DFT results

Calculations on InGa6Sn (Amm2, orthorhombic) with r2SCAN yield an interband ε2 (3 eV) of 7.8 and an interband ε2 (5 eV) of 1.8.
Calculations on MgPdPtCu (F-43m) with r2SCAN yield a states at the Fermi level per eV per atom of its element (Pd 4d) of 0.096, a states at the Fermi level per eV per atom of its element (Pt 5d) of 0.10 and a states at the Fermi level per eV per atom of its element (Cu 3d) of 0.12.
With r2SCAN, we obtain for KNaSmNbO5 (P4/nmm, tetragonal) an isochoric specific heat at 298 K of 0.469 J/(g K).
With r2SCAN, we obtain for La6AgIn (I4/mmm, tetragonal) a nearest neighbours (La–Ag) of 3.36 Å, a nearest neighbours (La–In) of 3.36 Å and a nearest neighbours (La–La) of 3.38 Å.
With r2SCAN, we obtain for Sr2OsH6 (Fm-3m, cubic) an electrons per atom (filled shells, Os 5d) of 7.6, a band centre from the valence band top (filled shells, Os 5d) of -1.00 eV, an electrons per atom (filled shells, H 1s) of 1.4 and a band centre from the valence band top (filled shells, H 1s) of -3.15 eV.
With r2SCAN shifted to the HSE06 gap, we obtain for TlEuMo2O8 (P4/nnc, tetragonal) a refractive index at long wavelengths of 2.03, an electronic permittivity of 4.14, a refractive index at 589 nm of 2.10, a birefringence at long wavelengths of 0.012, a birefringence at 589 nm of 0.003 and a Abbe number of 17.
Calculations on BiAuO3 (Pnma, orthorhombic) (at 600 K) with r2SCAN+rVV10 yield a median speed (heat carriers along the worst direction) of 1.1 km/s and a median lifetime (heat carriers along the worst direction) of 8.3 ps.
With r2SCAN, we obtain for SrLaCrRuO6 (P2) a density of 6.62 g/cm³, an energy above competing phases of 16 meV/atom and a cohesive energy of 5.86 eV/atom.
Calculations on BaIr4In2Ge4 (I-42m) with r2SCAN yield a shear modulus of 83.8 GPa, a Young's modulus of 210 GPa, a Poisson ratio of 0.25, a density of 11 g/cm³, a hydrostatic bulk modulus of 141 GPa and a universal anisotropy index of 0.14.
With r2SCAN, we obtain for Sc2MnPd (P4/mmm, tetragonal) (remark: metallic, and in good metals electrons carry most of the heat) a bulk over shear modulus of 2.29, a longitudinal sound speed of 4.86 km/s, a transverse sound speed of 2.55 km/s, a mean sound speed of 2.86 km/s, a Debye temperature of 322 K and a minimum lattice thermal conductivity of 0.79 W/(m K).
Calculations on AlPSe4 (P-42c, tetragonal) with r2SCAN and r2SCAN+rVV10 yield a largest Pockels coefficient of 5.72 pm/V, a largest n3r of 72.1 pm/V and a largest n3r over the permittivity along the field of 10.4 pm/V.
Calculations on electron carriers in NaGe3P3 (Pmc21, orthorhombic) with r2SCAN + spin-orbit coupling yield a highest power factor over relaxation time (with a coefficient of at least 100 microvolt per K, 300 K) of 2.5 ×10¹⁰ W/(m K² s).